Computed values

crystal	symmetry	system	theory	remark	result
SnGa₃Zn₄Sr₂	P4̄m2	under 4 GPa pressure	PBEsol	-	atomic volume 19.5 Å³ per atom
RhScMgO₄	Imma	free holes	r2SCAN + SOC	-	highest power factor normalised by the relaxation time at 300 K 5.5 ×10¹⁰ W/(m K² s); highest power factor normalised by the relaxation time at 600 K 17 ×10¹⁰ W/(m K² s); highest power factor normalised by the relaxation time at 900 K 26 ×10¹⁰ W/(m K² s)
HfZr2N4	Cmcm	-	r2SCAN + SOC	The undoped crystal's own electrons and holes change the coefficient by 10 μV/K or more up to 10¹⁸ per cm³ at 300 K, up to 10¹⁹ at 600 K and up to 10²⁰ at 900 K, and the second set's often at heavier doping and lower temperature too. Those values, of which some even have their sign reversed, hang on the gap, and on giving electrons and holes the same relaxation time. r2SCAN usually makes a gap too narrow. HSE06 gives these bands a gap of 0.71 eV	intrinsic σ/τ at 300 K 0.013 ×10¹⁸ per Ω m s; intrinsic σ/τ at 600 K 0.45 ×10¹⁸ per Ω m s; intrinsic σ/τ at 900 K 1.8 ×10¹⁸ per Ω m s
K₂H₆TeO₁₀Se	C2/c	-	r2SCAN	-	shear elastic modulus 11.3 GPa; elastic modulus 29.7 GPa; Poisson's ratio σ 0.31; mass density 3.04 g/cm³; K 25.9 GPa; universal elastic anisotropy index 2.9
Sn₂ZnCdAs₄	I4̄	-	r2SCAN+rVV10	-	VB1–VB2 splitting 0.00 eV
Tm10S19	P42/n	-	r2SCAN	-	elastic stiffness C16 -11.1 GPa
o-Mo₉Se₁₁	-	-	r2SCAN	has imaginary modes	min. phonon freq. (imag. as negative) -79 1/cm; phonon cutoff frequency 305 1/cm
Sr3Sc4O9	R3	-	HSE06	-	calculated minimum direct band gap 5.120 eV